HSE06 + spin-orbit coupling predicts that CaAu2GeSe4 (No. 23) has an undoped conductivity σ divided by scattering time τ at 900 K of 0.00037 ×10¹⁸ per Ω m s. r²SCAN predicts that LiCu4As2 (lithium copper arsenide) (No. 166) has a density of 6.60 g cm⁻³, a formation energy with respect to competing phases of 11 meV atom⁻¹, a cohesive energy E_c of 3.45 eV atom⁻¹ and a density of states at the Fermi level of 0.28 per eV per atom. r2SCAN+rVV10 predicts that C14H10ClNO3S (P-1) has an average volume per atom of 10.4 Å^3/atom. r2SCAN+U gives LiCrF4 (P21/c) a mean net atomic charge of Li from Bader analysis of 0.92 e, a mean net atomic charge of Cr from Bader analysis of 2.08 e and a mean net atomic charge of F from Bader analysis of -0.75 e. HSE gives Ga incorporated on the In sublattice (Ga_In) in Sc2InSe (scandium indium selenide) (No. 166) (1 in 7) a density of states N(E) averaged over approximately E_F ± 0.4 eV of 0.396 states/eV per atom. r²SCAN predicts that Sc2Pd8As (scandium palladium arsenide) (No. 123) has a ΔE_f of -0.80 eV atom⁻¹. GGA-PBEsol predicts that Hf2Ir intermetallic (No. 123) has a minimum optical phonon frequency ω_min at the Γ point (imaginary modes negative) of 64.59 cm⁻¹, a phonon-induced electrical resistivity parallel to the basal plane at room temperature of 43.47 uOhm cm, a c-axis ρ_e-ph at room temperature of 83.24 uOhm cm, an electron-phonon coupling parameter of 0.853 and an electronic MFP λ_e (T = 300 K) of 2.667 nm. r²SCAN gives ThZn4Ga3 intermetallic (No. 123) an interband imaginary permittivity ε″ at 3 eV of 21 and an interband imaginary permittivity ε″ at 5 eV of 8.7. HSE gives a (100)-oriented KLi2SbSe4 surface (No. 121) (3.5 Å film) a surface ionization energy of 6.35 eV. r2SCAN with HSE06 band edges predicts that interstitial Al in Al3BC3 (P63cm) has a no. of unpaired e⁻ (charge +3) of 0.00, a no. of unpaired e⁻ (charge +1) of 0.00, a no. of unpaired e⁻ (charge 0) of 1, a no. of unpaired e⁻ (charge -1) of 0.00 and a no. of unpaired e⁻ (charge -2) of 1. MACE-MPA-0 (machine-learned potential) predicts that LaAu2Zn2 (I4/mmm) (+0.5% uniaxial strain along [001]) has a minimum optical phonon frequency ω_min at the Γ point (imaginary modes negative) of 50.50 cm⁻¹. r²SCAN predicts that Sr9P5N (No. 8) has a ΔE_f of -1.12 eV atom⁻¹. r²SCAN predicts that the H interstitial (H_i) in IrPt2 intermetallic (No. 164) has a binding energy E_b of one inserted H atom of -0.71 eV, a relaxation volume of one H interstitial of 4.0 Å³ and a change in total magnetic moment of the cell on adding one H atom of 0.00 μ_B. r²SCAN gives SrPdSc2O6 (strontium palladium scandium oxide) (No. 14) an average volume per atom of 13.2 Å^3/atom. r²SCAN gives CrRh6Al5 intermetallic (No. 71) a maximum integrated spin magnetization within an atomic sphere of 3.04 μ_B. r²SCAN predicts that BaSr3Ni4Si4 (barium strontium nickel silicide) (No. 107) (+0.75% biaxial strain in the (100) plane) has a minimum optical phonon frequency ω_min at the Γ point (imaginary modes negative) of 71.19 cm⁻¹.